DFT results

Within r2SCAN-L, Rh₄NiPtAl₆ (I4/mmm, no. 139) is found to have a density of states within about 0.4 eV of the Fermi level of 0.425 states/eV per atom.
Na substituting for Ge in Sc5Ge3 (P63/mcm) (1 in 12) was studied in r2SCAN meta-GGA, where its density of states within about 0.4 eV of the Fermi level equals 0.696 states/eV per atom.
Within r2SCAN meta-GGA, the neutral Vac_B defect (site 1 of 3) in Mo₂Ir₃B₅ (Imm2, no. 44) (50-atom cell) is found to have a density of states within about 0.4 eV of the Fermi level of 0.354 states/eV per atom.
La₃TiSb₅ (P6₃/mcm, no. 193) (-3% uniaxial strain along [11-20]) was studied in MS-PBEl (remark: doubtful), where its density of states within about 0.4 eV of the Fermi level equals 0.401 states/eV per atom.
Within HSE06 hybrid DFT, the neutral Ir_Al defect in ordered IrGa₀.₇₅Al₀.₂₅ (P4/mmm, no. 123) (32-atom cell) is found to have a density of states within about 0.4 eV of the Fermi level of 0.290 states/eV per atom.
Within OFR2, MgCu4P2 (P42/mnm) is found to have a density of states within about 0.4 eV of the Fermi level of 0.159 states/eV per atom.
Pt10PbGeP2 (I4/mmm) was studied in HSE06 hybrid DFT, where its density of states within about 0.4 eV of the Fermi level equals 0.291 states/eV per atom.
Within r2SCAN meta-GGA, the neutral Au_Ag defect (next to 7 Ag, 2 Au and 2 Sn) in Au₃Ag₇Sn (P3m1, no. 156) (33-atom cell) is found to have a density of states within about 0.4 eV of the Fermi level of 0.280 states/eV per atom.
Hf₂ZrIn₉ (Fmmm, no. 69) was studied in r2SCAN meta-GGA, where its density of states within about 0.4 eV of the Fermi level equals 0.340 states/eV per atom, its highest zone-centre vibration of the computed cell equals 193.9 cm⁻¹ and its energy of mixing from ZrIn3 and HfIn3 in the I4/mmm structure equals -0.306 meV/atom.
CaMgAgAu (Cm, no. 8) was studied in DFT-LDA, where its density of states within about 0.4 eV of the Fermi level equals 0.460 states/eV per atom.
Within HSE06 hybrid DFT, Hf₄ZnGaN₂ (P6̄m2, no. 187) is found to have a density of states within about 0.4 eV of the Fermi level of 0.241 states/eV per atom.
MoAl₁₂ (Im3̄, no. 204) was studied in DFT-LDA, where its density of states within about 0.4 eV of the Fermi level equals 0.335 states/eV per atom.